Computed values

1. Ag1 Ni1 S3 Sb1 [P2_12_12_1, orthorhombic], native S interstitial, at the defect's most favorable μ limit: r²SCAN with HSE06 band edges (remark: further charges may be stable) ΔE_f(q = 0) with the Fermi energy at the VBM 1.45 eV
2. O7 Sr2 V2 [C2/m, monoclinic], La replacing Sr, at the defect's most favorable μ limit: r²SCAN with HSE06 band edges ΔE_f(q = +1) with the Fermi energy at the VBM -2.30 eV, ΔE_f(q = 0) with the Fermi energy at the VBM 1.73 eV, ΔE_f(q = -1) with the Fermi energy at the VBM 7.32 eV
3. SrY2Si3O10 [P-1], Sr on Y's site, site 2i at 0.36 0.75 0.99, in the growth that favours it most: r²SCAN with HSE06 band edges (remark: further charges may be stable) ΔE_f(q = +1) with the Fermi energy at the VBM 1.87 eV, ΔE_f(q = 0) with the Fermi energy at the VBM 1.68 eV, ΔE_f(q = -1) with the Fermi energy at the VBM 3.22 eV
4. c-Zr3N4 [I-43d, cubic], H interstitial defect, at the defect's most favorable μ limit: r²SCAN with HSE06 band edges ΔE_f(q = +1) with the Fermi energy at the VBM 0.68 eV, ΔE_f(q = 0) with the Fermi energy at the VBM 2.24 eV